| compound | symmetry | functional | result |
|---|---|---|---|
| Y3Ag3HfTe8 | R-3m | r²SCAN+rVV10 | conduction-band density-of-states effective mass 0.91 m0; conduction band effective density of states N<sub>c</sub> at 300 K 2.2e+19 per cm³; energy of the next conduction band above the lowest one 0.00 eV; effective mass of a hole (m*<sub>h</sub>) 0.31 m0; hole density-of-states effective mass 0.67 m0; effective density of states at the valence band edge at 300 K 1.4e+19 per cm³ |
| Na3U2VS6 | C2/m | r2SCAN | conduction-band density-of-states effective mass 16 m0; conduction band effective density of states N<sub>c</sub> at 300 K 1.6e+21 per cm³; energy of the next same-spin conduction band above the lowest conduction band 0.00 eV; effective mass of a hole (m*<sub>h</sub>) 7.4 m0; hole density-of-states effective mass 6.4 m0; effective density of states at the valence band edge at 300 K 4e+20 per cm³ |
| CeBr<sub>2</sub>Cl<sub>6</sub> | C2/c | r²SCAN+rVV10 | conduction-band density-of-states effective mass 35 m0; conduction band effective density of states N<sub>c</sub> at 300 K 5.2e+21 per cm³; energy of the next conduction band above the lowest one 0.00 eV; effective mass of a hole (m*<sub>h</sub>) 4.3 m0; hole density-of-states effective mass 5.6 m0; effective density of states at the valence band edge at 300 K 3.3e+20 per cm³ |
| CoMn<sub>3</sub>O<sub>8</sub> | P6<sub>3</sub>mc | r²SCAN+U | conduction-band density-of-states effective mass 6.7 m0; conduction band effective density of states N<sub>c</sub> at 300 K 4.3e+20 per cm³; energy of the next same-spin conduction band above the lowest conduction band 0.03 eV; E<sub>CBM</sub>(opposite spin) − E<sub>CBM</sub> 0.45 eV; effective mass of a hole (m*<sub>h</sub>) 6.5 m0; hole density-of-states effective mass 8.0 m0 |
| K<sub>2</sub>AgNbS<sub>4</sub> | Fddd | r²SCAN+rVV10 | conduction-band density-of-states effective mass 1.8 m0; conduction band effective density of states N<sub>c</sub> at 300 K 6.3e+19 per cm³; energy of the next conduction band above the lowest one 0.01 eV; effective mass of a hole (m*<sub>h</sub>) 1.4 m0; hole density-of-states effective mass 2.5 m0; effective density of states at the valence band edge at 300 K 1e+20 per cm³ |
| PbC<sub>4</sub>O<sub>4</sub> | I4<sub>1</sub>/amd | r2SCAN | conduction-band density-of-states effective mass 2.7 m0; conduction band effective density of states N<sub>c</sub> at 300 K 1.1e+20 per cm³; energy of the next conduction band above the lowest one 0.00 eV; effective mass of a hole (m*<sub>h</sub>) 1.2 m0; hole density-of-states effective mass 2.9 m0; effective density of states at the valence band edge at 300 K 1.3e+20 per cm³ |
| Rb<sub>2</sub>Ga<sub>2</sub>P<sub>2</sub>S<sub>9</sub> | Pmn2<sub>1</sub> | r²SCAN+rVV10 | conduction-band density-of-states effective mass 3.3 m0; conduction band effective density of states N<sub>c</sub> at 300 K 1.5e+20 per cm³; energy of the next conduction band above the lowest one 0.00 eV; effective mass of a hole (m*<sub>h</sub>) 3.1 m0; hole density-of-states effective mass 4.4 m0; effective density of states at the valence band edge at 300 K 2.3e+20 per cm³ |
| C<sub>8</sub>H<sub>15</sub>N<sub>3</sub>O<sub>3</sub>S | P-1 | r²SCAN+rVV10 | conduction-band density-of-states effective mass 8.2 m0; conduction band effective density of states N<sub>c</sub> at 300 K 5.9e+20 per cm³; energy of the next conduction band above the lowest one 0.12 eV; effective mass of a hole (m*<sub>h</sub>) 28 m0; hole density-of-states effective mass 13 m0; effective density of states at the valence band edge at 300 K 1.2e+21 per cm³ |
| orthorhombic NH4F·NH3 | Pca21, #29 | r²SCAN+rVV10 | conduction-band density-of-states effective mass 0.56 m0; conduction band effective density of states N<sub>c</sub> at 300 K 1e+19 per cm³; energy of the next conduction band above the lowest one 2.06 eV; effective mass of a hole (m*<sub>h</sub>) 14 m0; hole density-of-states effective mass 14 m0; effective density of states at the valence band edge at 300 K 1.3e+21 per cm³ |
| monoclinic Cl4F2K2Ru | #12 | r2SCAN | conduction-band density-of-states effective mass 22 m0; conduction band effective density of states N<sub>c</sub> at 300 K 2.6e+21 per cm³; energy of the next same-spin conduction band above the lowest conduction band 0.00 eV; effective mass of a hole (m*<sub>h</sub>) 4.9 m0; hole density-of-states effective mass 11 m0; effective density of states at the valence band edge at 300 K 9.6e+20 per cm³ |
| Bi4Cu4S9 | Pnma | r2SCAN | conduction-band density-of-states effective mass 1.2 m0; conduction band effective density of states N<sub>c</sub> at 300 K 3.2e+19 per cm³; energy of the next conduction band above the lowest one 0.00 eV; effective mass of a hole (m*<sub>h</sub>) 0.88 m0; hole density-of-states effective mass 2.0 m0; effective density of states at the valence band edge at 300 K 6.9e+19 per cm³ |
| Cs<sub>2</sub>CrH<sub>5</sub> | P4/mmm | r2SCAN | conduction-band density-of-states effective mass 1.6 m0; conduction band effective density of states N<sub>c</sub> at 300 K 4.9e+19 per cm³; energy of the next same-spin conduction band above the lowest conduction band 0.43 eV; hole density-of-states effective mass 24 m0; effective density of states at the valence band edge at 300 K 2.9e+21 per cm³; energy separation to the next valence band of the same spin 0.09 eV |